Calculated properties

monoclinic Sc6SiSe5(131) surface in C2/m was studied in r2SCAN meta-GGA, where its adsorption energy of whole N2 in r2SCAN equals -0.45 eV.
Within r2SCAN meta-GGA, rhombohedral Tm2GeTe(10-14) surface in R-3m is found to have an adsorption energy of whole N2 in r2SCAN of -0.73 eV.